DFT results

According to DFT-PBEsol, V₁₀CoNi [C2/m] has a unit cell volume (24 atoms) of 297.2 Å³.

According to hybrid DFT (HSE06), ZnBeGaPN₄ [Pc] has a unit cell volume of 152.6 Å³, a number of atoms in the cell of 16 and a volume per atom of 9.540 Å³.

According to DFT (r2SCAN), rocksalt silver(I) fluoride has a unit cell volume of 119.2 Å³ and a number of formula units Z of 4.

According to r2SCAN+rVV10, C₇H₈S₃ [P2₁2₁2₁] has a unit cell volume of 797.0 Å³ and a number of formula units Z of 4.

According to DFT-PBEsol, HfZr₃S₈ [Pmmm] has a unit cell volume (12 atoms) of 236.0 Å³.

According to DFT (r2SCAN), Y₆NiPt₇ [R3̄] has a unit cell volume (hexagonal axes) of 850.5 Å³, a number of atoms in the cell of 42 and a volume per atom of 20.25 Å³.

At the PET-OMat-S (machine-learned potential) level, SrBaAs [I4/mmm] shows a unit cell volume (Z = 4) of 428.8 Å³.

According to r2SCAN+rVV10, YScRh₂Te₂ [Pmn2₁] has a unit cell volume (Z = 2) of 242.5 Å³.

At the HSEsol level, La₂Sc₂BiSb [I4mm] shows a unit cell volume (12 atoms) of 340.8 Å³ and a volume per atom of 28.40 Å³.

At the r2SCAN+rVV10 level, MgZrNi₂Bi₂ [I4̄2d] shows a unit cell volume (Z = 4) of 475.2 Å³.

According to DFT-PBEsol, BaSCl [C2/m] has a unit cell volume (12 atoms) of 338.5 Å³.

At the r2SCAN+rVV10 level, Ga₂AlN₃ [Cmc2₁] shows a unit cell volume (24 atoms) of 263.8 Å³.

At the HSE06+D3 level, Bi₂Se₂Te [R3m] shows a unit cell volume (hexagonal axes) of 461.0 Å³ and a number of formula units Z of 3.

At the vdW-DF-cx level, rhombohedral antimony shows a unit cell volume (hexagonal axes, 6 atoms) of 186.5 Å³ and a volume per atom of 31.09 Å³.

At the r2SCAN+rVV10 level, CoBr₂ (cobalt bromide) [Pnnm] shows a unit cell volume (6 atoms) of 139.0 Å³.

At the HSEsol level, In2GeS [I-42d] shows a unit cell volume of 431.4 Å³ and a number of atoms in the cell of 16.

At the DFT (r2SCAN) level, Ag3Au2Sn [Fddd] shows a unit cell volume of 877.9 Å³ and a number of atoms in the cell of 48.

According to DFT (r2SCAN), MoCo₂NiSi₅ [Cm] has a unit cell volume of 237.3 Å³ and a number of atoms in the cell of 18.

According to MACE-MPA-0 (machine-learned potential), TiPd [P4/mmm] has a unit cell volume (Z = 1) of 31.31 Å³.

At the SevenNet-l3i5 (machine-learned potential) level, Zn4Se3S [P-43m] shows a unit cell volume of 182.1 Å³ and a number of formula units Z of 1.

At the DFT-PBEsol level, CsRbTlCl5 [Imm2] shows a unit cell volume (16 atoms) of 553.3 Å³ and a volume per atom of 34.58 Å³.

At the vdW-DF2 level, monoclinic nickel(II) tungstate (remark: not the ground state) shows a unit cell volume (12 atoms) of 137.8 Å³.

According to MACE-MPA-0 (machine-learned potential), rhombohedral lanthanum chromium oxide has a unit cell volume (hexagonal axes) of 368.5 Å³ and a number of atoms in the cell of 30.

At the DFT (r2SCAN) level, Nb₃Cu₂ [I4/mmm] shows a unit cell volume (10 atoms) of 156.5 Å³ and a volume per atom of 15.65 Å³.